Computed values

Crystal & Symmetry & Theory & Result \\
\hline
trigonal Sn3Ge13 & No. 156 & PET-OMat-S (machine-learned potential) & cell volume V 420.5 Å³; number of formula units Z 1 \\
rhombohedral MgIn2SnO6 & No. 146 & r2SCAN meta-GGA & cell volume V (hexagonal axes) 358.8 Å³; number of formula units Z 3; volume per atom 11.96 Å³ \\
monoclinic ZrPtSi3 & No. 10 & r2SCAN meta-GGA & cell volume V (Z = 2) 166.6 Å³; volume per atom 16.66 Å³ \\
ilmenite-type magnesium metasilicate & - & PET-MAD-S 1.6+D3(BJ) (machine-learned potential) & cell volume V (hexagonal axes) 260.0 Å³; number of atoms in the cell 30 \\
trigonal AcGaRuO6 & No. 163 & r2SCAN meta-GGA & cell volume V 245.7 Å³; number of atoms in the cell 18 \\
tetragonal LaMnAgGe2 & No. 119 & r2SCAN meta-GGA & cell volume V 204.3 Å³; number of formula units Z 2 \\
Heusler YAu2In & Fm-3m & DFT (PBEsol) & cell volume V (Z = 4) 326.1 Å³ \\
tetragonal ZrIrCuZn & No. 119 & PET-OMat-S (machine-learned potential) & cell volume V (Z = 2) 124.6 Å³ \\
tetragonal YPdAuAg & No. 119 & PET-MAD-S 1.6 (machine-learned potential) & cell volume V (8 atoms) 152.1 Å³ \\
orthorhombic YZn2AlGa & No. 17 & PET-OMat-S (machine-learned potential) & cell volume V (20 atoms) 369.9 Å³ \\
Ti2NiPtGe2 & P-4m2 & DFT-LDA & cell volume V 93.29 Å³; number of formula units Z 1 \\
tetragonal ZnSc2SnN4 & No. 82 & vdW-DF3-opt1 & cell volume V (16 atoms) 221.5 Å³ \\
monoclinic K2NaFe3Se4 & No. 5 & r2SCAN meta-GGA & cell volume V (20 atoms) 478.0 Å³ \\
cubic BiInTe2 & No. 227 & r2SCAN+rVV10 & cell volume V (Z = 16) 2101 Å³ \\
orthorhombic La2Cd2Ge & No. 63 & DFT (PBEsol) & cell volume V 545.0 Å³; number of atoms in the cell 20 \\
cubic Nb3Co3Sb4 & No. 220 & r2SCAN meta-GGA & cell volume V (Z = 4) 692.8 Å³ \\